First-principles data

[r2SCAN+rVV10] monoclinic C14H16CuN2O6 (P21/c): Weiss temperature θ_W = -0.47 K
[r2SCAN+rVV10] monoclinic Tl2KBS3 (P21/m): calculated band-gap energy = 1.6 eV
[r²SCAN] Y2Ni3IrAs4 (P-4m2): ω_p = 3.27 eV, root-mean-square Fermi velocity = 3.96 ×10⁵ m/s, λ × ρ_0 = 20.5 ×10⁻¹⁶ Ω m², plasma frequency along the direction where it is lowest = 2.86 eV, ω_p,max = 3.45 eV, product of resistivity and electron mean free path along the most favourable axis = 16.8 ×10⁻¹⁶ Ω m²
[r2SCAN+U] Rb2Sr2NpO6 (C2/m): average Bader volume per Rb atom = 26.7 Å^3, average Bader volume per Sr atom = 17.6 Å^3, average Bader volume per Np atom = 14.3 Å^3, average Bader volume per O atom = 17.7 Å^3
[r²SCAN] Pt2Ge (I4/mmm), (114) surface: surface energy γ = 1.3 J/m²
[GW (G0W0@r2SCAN)] trigonal Sc3Ga5N8 (P3m1), at the lattice parameters of Ga5Al3N8: calculated band-gap energy = 4.2 eV
[r2SCAN + spin-orbit coupling] trigonal Nb3TeI7 (P3m1), holes (remark: The undoped crystal's own electrons and holes change the coefficient by 10 μV/K or more up to 10¹⁹ per cm³ at 600 K and up to 10²⁰ at 900 K, and the second set's often at heavier doping and lower temperature too. Those values, of which some even have their sign reversed, hang on the gap, and on giving electrons and holes the same relaxation time. r2SCAN usually makes a gap too narrow. HSE06 gives these bands a gap of 1.08 eV): S at carrier concentration 1e+18 cm⁻³ and T = 600 K = -116 μV K⁻¹, S at carrier concentration 1e+19 cm⁻³ and T = 600 K = 482 μV K⁻¹, S at carrier concentration 1e+20 cm⁻³ and T = 600 K = 347 μV K⁻¹, S at carrier concentration 1e+21 cm⁻³ and T = 600 K = 160 μV K⁻¹
[r²SCAN] tetragonal Rh2MgGe2 (I4/mmm): bare conduction-electron plasma energy E_p = 4.73 eV, minimum unscreened plasma energy over polarizations = 4.26 eV, lowest plasmon energy = 15.57 eV, percentage of solar radiation absorbed by an opaque slab = 45 %, T_lum (film thickness 10 nm) = 23 %, spectral width of the hyperbolic regime = 0.00 eV